| Crystal | Symmetry | Method | Result | observed |
|---|---|---|---|---|
| Ti3Pd2Al3 | Immm | r2SCAN | shear modulus μ 59.4 GPa; E 155 GPa; Poisson's ratio (μ) 0.30; mass density 5.83 g/cm^3; inverse volume compressibility 131 GPa; Ranganathan–Ostoja-Starzewski anisotropy index 1.8 | - |
| Y3MgAu4 | R-3m | r2SCAN | shear modulus μ 21.5 GPa; E 59.5 GPa; Poisson's ratio (μ) 0.39; mass density 10.2 g/cm^3; inverse volume compressibility 87.1 GPa; Ranganathan–Ostoja-Starzewski anisotropy index 1.6 | - |
| Ag1 In1 Mg1 Pt1 | F-43m | r2SCAN | shear modulus μ 32.2 GPa; E 88.5 GPa; Poisson's ratio (μ) 0.37; mass density 10.5 g/cm^3; inverse volume compressibility 116 GPa; Ranganathan–Ostoja-Starzewski anisotropy index 4.9 | - |
| Nb1 Rh1 Si1 | Pnma | r2SCAN | shear modulus μ 125 GPa; E 319 GPa; Poisson's ratio (μ) 0.28; mass density 8.47 g/cm^3; inverse volume compressibility 239 GPa; Ranganathan–Ostoja-Starzewski anisotropy index 0.25 | - |
| Cu1 Pd1 Sb2 Sr2 | P-6m2 | r2SCAN+rVV10 | shear modulus μ 31.5 GPa; E 80.3 GPa; Poisson's ratio (μ) 0.27; mass density 6.17 g/cm^3; inverse volume compressibility 55.7 GPa; Ranganathan–Ostoja-Starzewski anisotropy index 0.31 | - |
| SmSnF7 | P21/c | r2SCAN | shear modulus μ 33.2 GPa; E 81.4 GPa; Poisson's ratio (μ) 0.22; mass density 4.88 g/cm^3; inverse volume compressibility 47.3 GPa; Ranganathan–Ostoja-Starzewski anisotropy index 2.5 | - |
| K1 Li1 Sn1 | Cmcm | r2SCAN | shear modulus μ 5 GPa; E 12 GPa | - |
| Al8 Ca1 Cu4 | I4/mmm | r2SCAN | shear modulus μ 75 GPa; E 182 GPa | - |
| Ba1 Ga2 Pd1 Pt1 | P4/nmm | r2SCAN | shear modulus μ 18.0 GPa; E 50.6 GPa; Poisson's ratio (μ) 0.40; mass density 9.12 g/cm^3; inverse volume compressibility 85.8 GPa; Ranganathan–Ostoja-Starzewski anisotropy index 2.7 | - |
| TiAl | Pmma | r2SCAN | shear modulus μ 47.6 GPa; E 125 GPa; Poisson's ratio (μ) 0.32; mass density 3.84 g/cm^3; inverse volume compressibility 115 GPa; Ranganathan–Ostoja-Starzewski anisotropy index 4.4 | TiAl (P4/mmm): Young's modulus 176 GPa (polycrystal, 298 K, stoichiometric binary), density 3.9 g/cm³; TiAl (γ, P4/mmm): shear modulus 75.7 GPa (298 K), Poisson's ratio 0.238, bulk modulus 111 GPa |
| In5 Mg7 | C2/m | r2SCAN | shear modulus μ 11.7 GPa; E 32.3 GPa; Poisson's ratio (μ) 0.38; mass density 4.46 g/cm^3; inverse volume compressibility 44.2 GPa; Ranganathan–Ostoja-Starzewski anisotropy index 0.70 | - |
| LaY3Sc4O12 | Pm | r2SCAN | shear modulus μ 87 GPa; E 225 GPa | - |